crystal  symmetry  system  functional  remark  result
orthorhombic B1 Mg2 O5 Sc1  #55  holes  r²SCAN + SOC  -  maximum power factor per unit relaxation time (PF/τ) at 300 K 10 ×10¹⁰ W/(m K² s); maximum power factor per unit relaxation time (PF/τ) at 600 K 17 ×10¹⁰ W/(m K² s); maximum power factor per unit relaxation time (PF/τ) at 900 K 22 ×10¹⁰ W/(m K² s)
rhombohedral Cu4 P10 Sn1  #160  electron carriers  r²SCAN + SOC  The undoped crystal's own electrons and holes change the coefficient by 10 μV/K or more up to 10¹⁹ per cm³ at 900 K, and the second set's often at heavier doping and lower temperature too. Those values hang on the gap, and on giving electrons and holes the same relaxation time. r2SCAN usually makes a gap too narrow. HSE06 gives these bands a gap of 1.04 eV  (PF/τ)_max (300 K, abs(S) ≥ 100 μV/K) 7.7 ×10¹⁰ W/(m K² s); (PF/τ)_max (600 K, abs(S) ≥ 100 μV/K) 36 ×10¹⁰ W/(m K² s)
monoclinic Ag2 Cd1 Se3 Si1 Te1  #8  holes  r²SCAN + SOC  The undoped crystal's own electrons and holes change the coefficient by 10 μV/K or more up to 10¹⁸ per cm³ at 600 K and up to 10¹⁹ at 900 K, and the second set's often at heavier doping and lower temperature too. Those values, of which some even have their sign reversed, hang on the gap, and on giving electrons and holes the same relaxation time. r2SCAN usually makes a gap too narrow. HSE06 gives these bands a gap of 1.20 eV  maximum power factor per unit relaxation time (PF/τ) at 300 K 19 ×10¹⁰ W/(m K² s); maximum power factor per unit relaxation time (PF/τ) at 600 K 33 ×10¹⁰ W/(m K² s); maximum power factor per unit relaxation time (PF/τ) at 900 K 44 ×10¹⁰ W/(m K² s)
monoclinic Br4 Nb1 O1 Tl1  #5  electron carriers  HSE06 + SOC  -  maximum power factor per unit relaxation time (PF/τ) at 300 K 10 ×10¹⁰ W/(m K² s); maximum power factor per unit relaxation time (PF/τ) at 600 K 17 ×10¹⁰ W/(m K² s); maximum power factor per unit relaxation time (PF/τ) at 900 K 21 ×10¹⁰ W/(m K² s)
β1-K2ThF6  -  electron carriers  HSE06 + SOC  -  maximum power factor per unit relaxation time (PF/τ) at 300 K 3.6 ×10¹⁰ W/(m K² s); maximum power factor per unit relaxation time (PF/τ) at 600 K 6.8 ×10¹⁰ W/(m K² s); maximum power factor per unit relaxation time (PF/τ) at 900 K 7.4 ×10¹⁰ W/(m K² s)
tetragonal ordered MgTe0.8S0.2  #119  electron carriers  r²SCAN + SOC  -  maximum power factor per unit relaxation time (PF/τ) at 300 K 2.1 ×10¹⁰ W/(m K² s); maximum power factor per unit relaxation time (PF/τ) at 600 K 7.0 ×10¹⁰ W/(m K² s); maximum power factor per unit relaxation time (PF/τ) at 900 K 16 ×10¹⁰ W/(m K² s)
tetragonal Be1 Se4 Zn3  #121  electron carriers  r²SCAN + SOC  -  (PF/τ)_max (900 K, abs(S) ≥ 100 μV/K) 7.9 ×10¹⁰ W/(m K² s)
AgSnAsTe3  P21/m  holes  r²SCAN + SOC  The undoped crystal's own electrons and holes change the coefficient by 10 μV/K or more up to 10¹⁹ per cm³ at 600 K and up to 10²⁰ at 900 K, and the second set's often at heavier doping and lower temperature too. Those values, of which some even have their sign reversed, hang on the gap, and on giving electrons and holes the same relaxation time. r2SCAN usually makes a gap too narrow. HSE06 gives these bands a gap of 0.54 eV  maximum power factor per unit relaxation time (PF/τ) at 300 K 19 ×10¹⁰ W/(m K² s); maximum power factor per unit relaxation time (PF/τ) at 600 K 28 ×10¹⁰ W/(m K² s); maximum power factor per unit relaxation time (PF/τ) at 900 K 35 ×10¹⁰ W/(m K² s)
Ba2Pb  Pnma  holes  r²SCAN + SOC  The undoped crystal's own electrons and holes change the coefficient by 10 μV/K or more up to 10¹⁸ per cm³ at 300 K, up to 10¹⁹ at 600 K and up to 10²⁰ at 900 K, and the second set's often at heavier doping and lower temperature too. Those values, of which some even have their sign reversed, hang on the gap, and on giving electrons and holes the same relaxation time. r2SCAN usually makes a gap too narrow  (PF/τ)_max (300 K, abs(S) ≥ 100 μV/K) 3.8 ×10¹⁰ W/(m K² s)
triclinic Al1 Ga1 Se2 Te2 Zn1  #1  electron carriers  r²SCAN + SOC  -  maximum power factor per unit relaxation time (PF/τ) at 300 K 6.3 ×10¹⁰ W/(m K² s); maximum power factor per unit relaxation time (PF/τ) at 600 K 21 ×10¹⁰ W/(m K² s); maximum power factor per unit relaxation time (PF/τ) at 900 K 38 ×10¹⁰ W/(m K² s)
monoclinic Ag1 Hg2 In1 S4  #8  holes  HSE06 + SOC  -  maximum power factor per unit relaxation time (PF/τ) at 300 K 6.3 ×10¹⁰ W/(m K² s); maximum power factor per unit relaxation time (PF/τ) at 600 K 19 ×10¹⁰ W/(m K² s); maximum power factor per unit relaxation time (PF/τ) at 900 K 32 ×10¹⁰ W/(m K² s)
ordered Hf0.5Zr0.5O2  #88  electron carriers  r²SCAN + SOC  -  (PF/τ)_max (300 K, abs(S) ≥ 100 μV/K) 5.1 ×10¹⁰ W/(m K² s)
orthorhombic Pt1 Se1 Sn1  #29  holes  r²SCAN + SOC  The undoped crystal's own electrons and holes change the coefficient by 10 μV/K or more up to 10¹⁹ per cm³ at 600 K and up to 10²⁰ at 900 K, and the second set's often at heavier doping and lower temperature too. Those values, of which some even have their sign reversed, hang on the gap, and on giving electrons and holes the same relaxation time. r2SCAN usually makes a gap too narrow. HSE06 gives these bands a gap of 0.67 eV  maximum power factor per unit relaxation time (PF/τ) at 300 K 26 ×10¹⁰ W/(m K² s); maximum power factor per unit relaxation time (PF/τ) at 600 K 58 ×10¹⁰ W/(m K² s); maximum power factor per unit relaxation time (PF/τ) at 900 K 77 ×10¹⁰ W/(m K² s)
tetragonal Ag1 B1 O2  #122  electron carriers  r²SCAN + SOC  -  maximum power factor per unit relaxation time (PF/τ) at 300 K 2.9 ×10¹⁰ W/(m K² s); maximum power factor per unit relaxation time (PF/τ) at 600 K 8.0 ×10¹⁰ W/(m K² s); maximum power factor per unit relaxation time (PF/τ) at 900 K 15 ×10¹⁰ W/(m K² s)
tetragonal Nd1 O4 V1  #141  electron carriers  r²SCAN + SOC  -  maximum power factor per unit relaxation time (PF/τ) at 300 K 4.3 ×10¹⁰ W/(m K² s); maximum power factor per unit relaxation time (PF/τ) at 600 K 12 ×10¹⁰ W/(m K² s); maximum power factor per unit relaxation time (PF/τ) at 900 K 19 ×10¹⁰ W/(m K² s)
CaAgSb  Pnma  electrons  HSE06 + SOC  -  maximum power factor per unit relaxation time (PF/τ) at 300 K 9.1 ×10¹⁰ W/(m K² s); maximum power factor per unit relaxation time (PF/τ) at 900 K 54 ×10¹⁰ W/(m K² s)